Computed values

rev-vdW-DF2 run on YHBr (R-3m, no. 166) finished: single-layer E_vac − E_VBM (E_vac − E_F for a metal) = 3.54 eV, vacuum level difference across the freestanding monolayer = 0.00 eV, calculated bandgap difference ΔE_g (isolated layer minus bulk crystal) = 0.00 eV, isolated-layer net areal moment density m/A = 0 μB per nm²
PET-MAD run on V2H (divanadium hydride) (P42/nnm, no. 134), temperature: 800 finished: mean linear thermal expansion coefficient from 300 to 800 K by molecular dynamics with a universal interatomic potential = 8.7 10⁻⁶/K, α_max − α_min among the a, b and c axes (300 K to 800 K, uMLIP-MD) = 3.2 10⁻⁶/K